Computed values

Crystal	Symmetry	Functional	Result
Y4C5	#55	DFT-r2SCAN	cell volume V 289.6 Å³; number of formula units Z 2; volume per atom 16.09 Å³
zincblende ZnS	#216	Stillinger-Weber (force field)	volume of the conventional unit cell 158.0 Å³; number of formula units Z 4; volume per atom 19.75 Å³
Ge2SiO4(BO3)	P1	r²SCAN+rVV10	unit cell volume (22 atoms) 309.3 Å³
Cs2NaInBr3Cl3	#42	DFT (LDA)	conventional cell volume 1189 Å³; number of atoms in the cell 40